First-principles data

Compound; Space group; Functional; Result
HfSiO4; F-43m; MACE-MPA-0 (machine-learned potential); volume of the conventional unit cell (Z = 4) 561.5 Å³
ordered AlP₀.₂As₀.₈; Cm; r2SCAN; "cell volume 447.2 Å³; number of atoms in the cell 20"
β-HfNBr; R3̄m; rev-vdW-DF2; cell volume V (hexagonal axes, 18 atoms) 332.3 Å³
Na₂ZrSnTe₄ (sodium zirconium tin telluride); P2/c; r2SCAN+rVV10; "unit cell volume (Z = 2) 483.7 Å³; volume per atom 30.23 Å³"